[r2SCAN] half-Heusler HfRhSb (F-43m): net moment per formula unit = 0.00 μB
[r2SCAN+U] Li2CaMnF6 (R3) (remark: the magnetic order is undecided): total magnetic moment = 5.0 μB/formula unit
[r2SCAN+U] Zn2Ni2O5 (C2/m) (remark: the magnetic order is undecided): total spin moment = 2.01 μB per formula unit
[HSE06+D3] MoSe2 (P63/mmc): net moment = 0.00 μB/formula unit